First-principles data

CuGaS$_{2}$ (110)/HfS$_{3}$ (001) / r²SCAN+rVV10 with HSE06 band edges / valence band lineup (CuGaS$_{2}$ measured from HfS$_{3}$): 1.04 eV / conduction band lineup (CuGaS$_{2}$ measured from HfS$_{3}$): 1.28 eV
ScPtSb (110)/Si$_{3}$Ge (112) [diamond structure (110)] / r²SCAN+rVV10 with HSE06 band edges / valence band lineup (ScPtSb measured from Si$_{3}$Ge): 0.48 eV / conduction band lineup (ScPtSb measured from Si$_{3}$Ge): 0.43 eV
SrCl$_{2}$ (111)/rhombohedral Al$_{2}$O$_{3}$ (0001) / r²SCAN+rVV10 with HSE06 band edges / valence band lineup (SrCl$_{2}$ measured from Al$_{2}$O$_{3}$): -1.19 eV / conduction band lineup (SrCl$_{2}$ measured from Al$_{2}$O$_{3}$): -2.74 eV
AlGaN$_{2}$ (010) [wurtzite (10-10)]/NiWO$_{4}$ (010) / r²SCAN+rVV10 with HSE06 band edges / valence band lineup (AlGaN$_{2}$ measured from NiWO$_{4}$): 1.29 eV / conduction band lineup (AlGaN$_{2}$ measured from NiWO$_{4}$): 1.79 eV
I41/amd YPO4(110) on P63mc ZnO(11-20) / r²SCAN+rVV10 with HSE06 band edges / valence band lineup (YPO$_{4}$ measured from ZnO): -1.53 eV / conduction band lineup (YPO$_{4}$ measured from ZnO): 3.82 eV
SnF$_{4}$ (001)/MoSe$_{2}$ (0001), lattice match 2 / r²SCAN+rVV10 with HSE06 band edges / valence band lineup (SnF$_{4}$ measured from MoSe$_{2}$): -5.12 eV / conduction band lineup (SnF$_{4}$ measured from MoSe$_{2}$): -0.975 eV
rhombohedral MoS$_{2}$ (0001)/Ge (100), lattice match 2 / r²SCAN+rVV10 with HSE06 band edges / valence band lineup (MoS$_{2}$ measured from Ge): -0.979 eV / conduction band lineup (MoS$_{2}$ measured from Ge): -0.239 eV
Si$_{2}$CN$_{4}$ (100)/cubic CdSe (110) / r²SCAN+rVV10 with HSE06 band edges / valence band lineup (Si$_{2}$CN$_{4}$ measured from CdSe): -1.40 eV / conduction band lineup (Si$_{2}$CN$_{4}$ measured from CdSe): 2.98 eV
Fd-3m Ge(100) with a R-3m RbLaS2(10-14) overlayer / r²SCAN+rVV10 with HSE06 band edges / valence band lineup (RbLaS$_{2}$ measured from Ge): -2.56 eV / conduction band lineup (RbLaS$_{2}$ measured from Ge): 0.202 eV
CuAlS$_{2}$ (110)/HfS$_{3}$ (001) / r²SCAN+rVV10 with HSE06 band edges / valence band lineup (CuAlS$_{2}$ measured from HfS$_{3}$): 0.96 eV / conduction band lineup (CuAlS$_{2}$ measured from HfS$_{3}$): 2.16 eV
cubic CdS (110)/PbS (100), lattice match 3 / r²SCAN+rVV10 with HSE06 band edges / valence band lineup (CdS measured from PbS): -1.05 eV / conduction band lineup (CdS measured from PbS): 0.617 eV
AgInS$_{2}$ (110)/InGaP$_{2}$ (100) [zincblende (110)] / r²SCAN+rVV10 with HSE06 band edges (remark: not checked against measurements) / valence band lineup (AgInS$_{2}$ measured from InGaP$_{2}$): -0.52 eV / conduction band lineup (AgInS$_{2}$ measured from InGaP$_{2}$): -0.84 eV
P-4m2 InGaSb2(100) [zincblende (110)] on R-3 ScCl3(0001) / r²SCAN+rVV10 with HSE06 band edges / valence band lineup (InGaSb$_{2}$ measured from ScCl$_{3}$): 4.48 eV / conduction band lineup (InGaSb$_{2}$ measured from ScCl$_{3}$): -0.558 eV
PbZrO$_{3}$ (011)/SnO$_{2}$ (101) / r²SCAN+rVV10 with HSE06 band edges / valence band lineup (PbZrO$_{3}$ measured from SnO$_{2}$): 1.88 eV / conduction band lineup (PbZrO$_{3}$ measured from SnO$_{2}$): 2.56 eV
MgF$_{2}$ (110)/cubic CdSe (110) / r²SCAN+rVV10 with HSE06 band edges / valence band lineup (MgF$_{2}$ measured from CdSe): -5.17 eV / conduction band lineup (MgF$_{2}$ measured from CdSe): 3.07 eV
PbZrO$_{3}$ (100)/NaInS$_{2}$ (10-14) / r²SCAN+rVV10 with HSE06 band edges / valence band lineup (PbZrO$_{3}$ measured from NaInS$_{2}$): -0.14 eV / conduction band lineup (PbZrO$_{3}$ measured from NaInS$_{2}$): 0.59 eV
HfGeO$_{4}$ (112)/Y$_{2}$SiO$_{5}$ (10-1) / r²SCAN+rVV10 with HSE06 band edges / valence band lineup (HfGeO$_{4}$ measured from Y$_{2}$SiO$_{5}$): -0.404 eV / conduction band lineup (HfGeO$_{4}$ measured from Y$_{2}$SiO$_{5}$): -0.722 eV
YCuS$_{2}$ (001)/PbTi$_{3}$O$_{7}$ (101) / r²SCAN+rVV10 with HSE06 band edges / valence band lineup (YCuS$_{2}$ measured from PbTi$_{3}$O$_{7}$): 1.94 eV / conduction band lineup (YCuS$_{2}$ measured from PbTi$_{3}$O$_{7}$): 1.30 eV
AlInAs$_{2}$ (100) [zincblende (110)]/As$_{2}$Te$_{3}$ (201) / r²SCAN+rVV10 with HSE06 band edges / valence band lineup (AlInAs$_{2}$ measured from As$_{2}$Te$_{3}$): -0.373 eV / conduction band lineup (AlInAs$_{2}$ measured from As$_{2}$Te$_{3}$): 0.360 eV
BaCu$_{2}$O$_{2}$ (001)/AgLaOS (001) / r²SCAN+rVV10 with HSE06 band edges / valence band lineup (BaCu$_{2}$O$_{2}$ measured from AgLaOS): 0.0305 eV / conduction band lineup (BaCu$_{2}$O$_{2}$ measured from AgLaOS): 0.221 eV
B (01-12)/Bi$_{2}$Se$_{3}$ (0001) / r²SCAN+rVV10 with HSE06 band edges / valence band lineup (B measured from Bi$_{2}$Se$_{3}$): 0.67 eV
Pm-3m LaAlO3(110) on Pm-3m Ca3SnO(110) / r²SCAN+rVV10 with HSE06 band edges / valence band lineup (LaAlO$_{3}$ measured from Ca$_{3}$SnO): -5.40 eV / conduction band lineup (LaAlO$_{3}$ measured from Ca$_{3}$SnO): -0.776 eV
BiOI (001)/LaOF (001) / r²SCAN+rVV10 with HSE06 band edges / valence band lineup (BiOI measured from LaOF): 0.311 eV / conduction band lineup (BiOI measured from LaOF): -4.07 eV
Sc$_{2}$O$_{3}$ (100)/Ba$_{3}$In$_{2}$O$_{6}$ (001) / r²SCAN+rVV10 with HSE06 band edges / valence band lineup (Sc$_{2}$O$_{3}$ measured from Ba$_{3}$In$_{2}$O$_{6}$): -0.91 eV / conduction band lineup (Sc$_{2}$O$_{3}$ measured from Ba$_{3}$In$_{2}$O$_{6}$): 2.66 eV
I4/mmm Na2HgO2(001) on P63mc ZnO(10-10) / r²SCAN+rVV10 with HSE06 band edges / valence band lineup (Na$_{2}$HgO$_{2}$ measured from ZnO): 0.184 eV / conduction band lineup (Na$_{2}$HgO$_{2}$ measured from ZnO): 0.453 eV
cubic CdSe (110)/ZnSnAs$_{2}$ (110) / r²SCAN+rVV10 with dielectric-dependent hybrid r²SCAN band edges (remark: not checked against measurements) / valence band lineup (CdSe measured from ZnSnAs$_{2}$): -1.11 eV / conduction band lineup (CdSe measured from ZnSnAs$_{2}$): 0.02 eV
Fm-3m NaF(100) on F-43m CdTe(110), fit 2 / r²SCAN+rVV10 with HSE06 band edges / valence band lineup (NaF measured from CdTe): -4.25 eV / conduction band lineup (NaF measured from CdTe): 3.30 eV
GaF$_{3}$ (10-14)/Ge (110) / r²SCAN+rVV10 with HSE06 band edges / valence band lineup (GaF$_{3}$ measured from Ge): -6.47 eV / conduction band lineup (GaF$_{3}$ measured from Ge): 0.618 eV
I4/mmm Sr2TiO4(001) on I-4 ZnGa2Se4(100) / r²SCAN+rVV10 with HSE06 band edges / valence band lineup (Sr$_{2}$TiO$_{4}$ measured from ZnGa$_{2}$Se$_{4}$): 1.19 eV / conduction band lineup (Sr$_{2}$TiO$_{4}$ measured from ZnGa$_{2}$Se$_{4}$): 2.29 eV
P4/nmm TmOI(001) on I41/a BaMoO4(001) / r²SCAN+rVV10 with HSE06 band edges (remark: 4f levels left out) / valence band lineup (TmOI measured from BaMoO$_{4}$): 1.16 eV / conduction band lineup (TmOI measured from BaMoO$_{4}$): -0.35 eV
I41/a SrAu2O4(112) on P-4m2 InGaSb2(100) [zincblende (110)] / r²SCAN+rVV10 with HSE06 band edges / valence band lineup (SrAu$_{2}$O$_{4}$ measured from InGaSb$_{2}$): -2.33 eV / conduction band lineup (SrAu$_{2}$O$_{4}$ measured from InGaSb$_{2}$): 0.68 eV
Fm-3m Cs2PtCl6(110) on P4mm BaTiO3(110) / r²SCAN+rVV10 with HSE06 band edges / valence band lineup (Cs$_{2}$PtCl$_{6}$ measured from BaTiO$_{3}$): -1.11 eV / conduction band lineup (Cs$_{2}$PtCl$_{6}$ measured from BaTiO$_{3}$): -1.24 eV